Q: What does v2-sregTM give for LiSmS2 (R-3m) (remark: other calculations of this phase find no net moment)?
A: The net magnetic moment per formula unit is 5.0 μB.

Q: What does TM give for USbTe (P4/nmm)?
A: The net moment per formula unit is 2.63 μB.

Q: What does DFT (r2SCAN) give for cubic TaMo$_{7}$ (#229)?
A: The net moment is 0.00 μB/formula unit.

Q: What does DFT (PBEsol) give for tetragonal ScZrMnCo (#99) (remark: another spin order may be lower)?
A: The total magnetic moment is 0.59 μB/formula unit.

Task: estimate the r2SCAN+rVV10 result for trigonal Pm$_{3}$Ac$_{2}$S$_{4}$ (#164) (remark: 4f moments left out).
Answer: net magnetic moment 0.00 μB per formula unit

Q: What does DFT (PBE) give for rhombohedral Pb$_{2}$LaIrO$_{6}$ (#148) (remark: doubtful; another spin order may be lower)?
A: The total spin moment is 1.4 μB/formula unit.

Q: What does DFT (r2SCAN) give for tetragonal HfMnCo$_{2}$Ir$_{2}$Al$_{2}$ (#115)?
A: The total spin moment per formula unit is 5.03 μB.

Task: estimate the r2SCAN+U+rVV10 result for CoSbF6 (P-1) (remark: the magnetic order is undecided).
Answer: total spin moment per formula unit 1.50 μB

Q: What does DFT (PBE) give for Fe7Co (Im-3m)?
A: The magnetic moment is 16.84 μB per formula unit.

Task: estimate the DFT (PBE) result for Nb5Ga13 (Cmmm).
Answer: net moment 0.00 μB/formula unit

Task: estimate the DFT (r2SCAN) result for Ti3Nb2C4 (C2/m).
Answer: net magnetic moment 0.00 μB/formula unit

Q: What does r2SCAN+rVV10 give for gallium beta-alumina (GaAl$_{11}$O$_{17}$)?
A: The total spin moment is 0.00 μB/formula unit.